hybrid DFT (HSE06) predicts that SrAgF4 (I4/mcm) has a unit cell volume of 377.2 Å³, a number of atoms in the cell of 24 and a volume per atom of 15.72 Å³.